Computed values

Q: What does HSE06+BSE give for hexagonal SrNiO3 [P63/mmc]?
A: The lowest bright exciton energy is 2.809 eV.